Simulation summary

We ran HSE on trigonal Ca<sub>2</sub>MgAg<sub>3</sub> [P-3m1] and found that its density of states within about 0.4 eV of the Fermi energy is 0.451 states/eV per atom.
We ran r²SCAN on cubic Pr<sub>3</sub>Sb<sub>5</sub>O<sub>12</sub> [I-43m] (T = 300 K) and found that its third- to second-order force ratio F<sub>3</sub>/F<sub>2</sub> in percent at classical thermal displacements is 16, its Γ<sub>4ph</sub> as a percentage of Γ<sub>total</sub> for heat-carrying phonons is 17 and its percent of lattice heat conduction due to interband phonon tunneling is 33.
We ran r²SCAN on BaCaPd2Ga2 [P-3m1] and found that its worst-axis ρ<sub>0λ</sub> is 91.3 ×10⁻¹⁶ Ω m².
When the (110) face of triclinic Bi<sub>2</sub>MnCrO<sub>6</sub> [P1] (O-terminated, with O, O and 2 Bi beneath, from the bulk band edges) is calculated with HSE, the surface ionization energy is 5.2 eV.
When monoclinic PbSb<sub>3</sub>OSe<sub>3</sub>SF [C2/m] is calculated with HSE06+D3, the volume is 23 A^3/atom.
We ran r2SCAN and r2SCAN+rVV10 on monoclinic C<sub>3</sub>H<sub>3</sub>KO<sub>3</sub> [P2<sub>1</sub>/c] and found that its maximum polar LO phonon wavenumber is 3134 cm-1.
When MgSc3S4 [I4/mmm] is calculated with r²SCAN, the visible light transmittance of a 10 nm film is 81 %, the spectral width of the hyperbolic regime is 0.32 eV and the absorptive part ε<sub>2</sub> of the interband dielectric function averaged from 800 to 2500 nm is 16.
We ran r²SCAN on triclinic In(SeO<sub>3</sub>)(OH) [P-1] and found that its C<sub>11</sub> is 95.4 GPa, its C<sub>12</sub> is 24.5 GPa, its C<sub>13</sub> is 22.4 GPa, its C<sub>22</sub> is 65.6 GPa, its C<sub>23</sub> is 29.7 GPa and its C<sub>33</sub> is 67.4 GPa.